| formula | symmetry | theory | result |
|---|---|---|---|
| orthorhombic TaReB | Pmma, no. 51 | r²SCAN | volume of the conventional unit cell (Z = 6) 224.3 Å³; volume per atom 12.46 Å³ |
| Ca2NiAu3Ga4 | P-4m2 | MACE-MPA-0 (machine-learned potential) | volume of the conventional unit cell 200.7 Å³; number of formula units Z 1 |
| Ti8Co16Ga3Ge4C2 | I4/mmm | r²SCAN | volume of the conventional unit cell 779.5 Å³; number of formula units Z 2 |
| monoclinic Ca<sub>2</sub>Pt<sub>2</sub>Si | C2/c, no. 15 | r²SCAN | volume of the conventional unit cell (20 atoms) 413.0 Å³ |